We ran r2SCAN+rVV10 on BiCu$_2$Se$_3$ (space group Cc, monoclinic) and found that its field gradient Vzz (Bi) is -13.5 ×10²¹ V/m², its field gradient's asymmetry (Bi) is 0.49, its quadrupole coupling size (Bi) is 138 MHz and its highest NQR line (Bi) is 22.6 MHz.
When CsCeS$_2$F (space group P2$_1$/m, monoclinic) is calculated with r2SCAN+rVV10, the hole mass (along c) is 2.2 m_e and the hole mass (along b) is 3.1 m_e.
We ran DFT-HSE06 on Al incorporated on the Si site in glassy Si$_{36.36}$N$_{18.18}$O$_{45.45}$ (at.%) (averaged over sites) (remark: this method missed its lab check in oxides; a learned potential made the glass; HSE06 spreads holes too much in silica) and found that its vertical level above valence band (charge 0 to -1) is 2.25 eV and its vertical level below conduction band (charge 0 to -1) is 3.39 eV.
When PdAu$_8$In$_2$ (space group C2/m, monoclinic) is calculated with DFT-r2SCAN, the permittivity at 633 nm (ε1) is -12 and the permittivity at 633 nm (ε2) is 12.
We ran r2SCAN+rVV10 on Ge3Sb2O9 (space group P63/m) and found that its hole self-trapping energy is 0.10 eV and its depth of the self-trapped hole's level is 0.78 eV.
We ran r2SCAN+rVV10 on rhombohedral YOCl and found that its nearest neighbours (Y–O) is 2.26 Å and its nearest neighbours (Y–Cl) is 2.78 Å.
When CrFe$_5$Al$_2$ (space group I4/mmm, tetragonal) (uniaxially strained by +1.2% along [001]) is calculated with DFT-PBEsol, the mean transverse strain is -0.453 %.
When an AlGaN (Al fraction 0.9375)/In$_{0.1875}$Al$_{0.625}$Ga$_{0.1875}$N heterostructure, strained to GaN (0001) is calculated with HSE06+SOC (remark: this method failed a lab check: barrier for holes), the hole barrier from the first layer into the second is -0.187 eV.
When BaC$_2$S$_2$O$_6$F$_6$ (space group C2/c, monoclinic) is calculated with r2SCAN+rVV10, the computed layer band gap is 7.26 eV.
We ran r2SCAN+rVV10 on the monolayer ZrS$_2$/Sc(0001) interface (remark: the sheet didn't stay whole) and found that its unrelaxed work of separation is 3.293 J/m², its spacing is 1.804 Å, its work function of the contact is 3.656 eV and its change of vacuum level on adding the sheet is 1.556 eV.
We ran r2SCAN+U on MgMn$_2$O$_4$ (space group I4$_1$/a, tetragonal) and found that its mean spins with what they induce (Mn) is 4 μB.
When CdSnBi$_2$ (space group Fm$\bar{3}$m, cubic) is calculated with r2SCAN+rVV10, the interband ε2 (0.5 eV) is 41, the interband ε2 (0.75 eV) is 60, the interband ε2 (1 eV) is 61, the interband ε2 (1.25 eV) is 35, the interband ε2 (1.5 eV) is 27 and the interband ε2 (2 eV) is 48.
When Mg$_3$HgTe$_4$ (space group P$\bar{4}$3m, cubic) is calculated with DFT-r2SCAN, the energy of formation is -0.84 eV per atom.
When Ir5Ni (space group P4/mmm) (+2% biaxial strain in the (110) plane, other dimensions held) is calculated with HSE12, the density of states within about 0.2 eV of the Fermi level is 0.618 states/eV per atom, the energy relative to the unstrained cell is 26.61 meV/atom and the mean in-plane stress, positive in tension is 15.02 GPa.
When C$_{14}$H$_{13}$CuN$_3$OS (space group P$\bar{1}$, triclinic) is calculated with r2SCAN+rVV10, the net moment is 0.03 μB per atom.
When Ba$_2$Pd$_2$Zn (space group Immm, orthorhombic) is calculated with DFT-r2SCAN, the interband ε2 (3 eV) is 8.9 and the interband ε2 (5 eV) is 4.3.